Computed values

At the DFT-r2SCAN level, MgZrTeO6 (P-31c) (at 600 K) shows a lattice component of thermal conductivity (κl) of 2.3 W/(m K), an isotope-pure lattice thermal conductivity (LTC) of 2.3 W/(m K), a lattice thermal conductivity at a grain size of 100 nm of 2.0 W/(m K), a lattice thermal diffusivity (D_lat) of 0.72 mm²/s, a constant-volume heat capacity of 3.17 MJ/(m³ K) and a heat-capacity-weighted relative anharmonic linewidth (% of phonon frequency) of 5.5.

According to r2SCAN+rVV10, ThTe3 (P21/m) (at 300 K) has a κph ∥ a of 2.2 W/(m K), a lattice thermal conductivity κl in the b direction of 2.9 W/(m K) and a lattice thermal conductivity along [001] of 0.55 W/(m K).